DFT results

r²SCAN+rVV10 predicts that RbPb2NpCl8 (Pmmm, #47) has a hole mass along the b-axis of 6.1 m₀.
r²SCAN+rVV10 predicts that ordered Mg0.5Hg0.5Se (Cm, #8) has a hole mass along the b-axis of 0.30 m₀, an effective mass of holes at 20° to the ab-plane normal of 1.3 m₀ and a hole mass along an axis tilted 5° from [10−1] of 4.1 m₀.